Simulation summary

r2SCAN with HSE06 band edges predicts that Cr_In in In6 O12 W1 (R-3) (growth conditions giving the lowest defect formation energy) has a defect formation energy ΔH_D,q (q = +3, E_F = E_V) of -4.73 eV, a defect formation energy ΔH_D,q (q = +2, E_F = E_V) of -3.24 eV and a defect formation energy ΔH_D,q (q = +1, E_F = E_V) of -1.41 eV.

r2SCAN with HSE06 band edges gives I_Te in As1 Ru1 Te1 (P21/c) (growth conditions giving the lowest defect formation energy) (remark: further charges may be stable) a defect formation energy ΔH_D,q (q = +1, E_F = E_V) of 0.46 eV and a defect formation energy ΔH_D,q (q = 0, E_F = E_V) of 2.08 eV.

r2SCAN with HSE06 band edges gives La on Sr's site in SrTiSiO5 (C2/c) (in the growth that favours it most) (remark: further charges may be stable) a defect formation energy ΔH_D,q (q = +1, E_F = E_V) of -4.07 eV.

r2SCAN with HSE06 band edges predicts that Cl_O in LaAlO3 (lanthanum aluminum oxide) (Cmcm) (8f site at (0, 0.31, 0.09), most favorable growth conditions for the defect) (remark: further charges may be stable) has a defect formation energy ΔH_D,q (q = +1, E_F = E_V) of -1.89 eV.

r2SCAN+rVV10 with HSE06 band edges gives Li_Mg in Mg4 S1 Te3 (Pmn21) (4b (0.23 0.68 0.0), allowed μ_i giving the lowest defect E_form) (remark: further charges may be stable) a defect formation energy ΔH_D,q (q = 0, E_F = E_V) of 0.97 eV and a defect formation energy ΔH_D,q (q = -1, E_F = E_V) of 1.91 eV.

r2SCAN with HSE06 band edges predicts that Vac_O in CaZnOS (calcium zinc oxysulfide) (P63mc) (growth conditions giving the lowest defect formation energy) (remark: further charges may be stable) has a defect formation energy ΔH_D,q (q = +2, E_F = E_V) of -1.54 eV, a defect formation energy ΔH_D,q (q = +1, E_F = E_V) of -0.14 eV and a defect formation energy ΔH_D,q (q = 0, E_F = E_V) of 1.64 eV.

r2SCAN with HSE06 band edges predicts that Cu on Al's site in 2H-CuAlO2 (P63/mmc) (in the growth that favours it most) (remark: further charges may be stable) has a defect formation energy ΔH_D,q (q = -1, E_F = E_V) of 1.99 eV and a defect formation energy ΔH_D,q (q = -2, E_F = E_V) of 4.94 eV.

r2SCAN+rVV10 with HSE06 band edges predicts that Al on Zn's site in MgZnSe2 (R3m) (in the growth that favours it most) has a defect formation energy ΔH_D,q (q = +1, E_F = E_V) of -1.80 eV, a defect formation energy ΔH_D,q (q = 0, E_F = E_V) of 0.93 eV and a defect formation energy ΔH_D,q (q = -1, E_F = E_V) of 4.43 eV.

r2SCAN with HSE06 band edges predicts that interstitial H in Cu2CdGeSe2S2 (Fmm2) (in the growth that favours it most) has a defect formation energy ΔH_D,q (q = +1, E_F = E_V) of 0.86 eV and a defect formation energy ΔH_D,q (q = -1, E_F = E_V) of 2.93 eV.

r2SCAN with HSE06 band edges predicts that a vanadium atom occupying a zinc lattice site in H1 O8 P2 Rb1 Zn2 (P-1) (2i site at (0.31, 0.39, 0.89), under the growth conditions most favorable for the defect) has a defect formation energy ΔH_D,q (q = +3, E_F = E_V) of -3.47 eV, a defect formation energy ΔH_D,q (q = +2, E_F = E_V) of -3.44 eV, a defect formation energy ΔH_D,q (q = +1, E_F = E_V) of -1.88 eV, a defect formation energy ΔH_D,q (q = 0, E_F = E_V) of 2.10 eV and a defect formation energy ΔH_D,q (q = -1, E_F = E_V) of 8.10 eV.

r2SCAN with HSE06 band edges gives Ge on B's site in Lu3B5O12 (Pmna) (site 4h at 0 0.46 0.15, in the growth that favours it most) (remark: further charges may be stable) a defect formation energy ΔH_D,q (q = 0, E_F = E_V) of 3.53 eV and a defect formation energy ΔH_D,q (q = -1, E_F = E_V) of 7.98 eV.

r2SCAN with HSE06 band edges gives Cl_O in Ba2 O8 Sn3 (C2/m) (4i site at (0.4, 0, 0.52), under the growth conditions most favorable for the defect) (remark: further charges may be stable) a defect formation energy ΔH_D,q (q = -1, E_F = E_V) of 6.03 eV.